Q: What does HSE06 (on a learned potential's structures, which DFT didn't relax again where its forces were small, with any size correction from that potential's own relaxations, and in HSE06's lattice) give for Cu1 Mg1 O2 [Cmme] (remark: here with no correction for the supercell's size)?
A: The activation energy for oxygen migration by the vacancy mechanism along the most favourable path, calculated with HSE06 is 2.00 eV.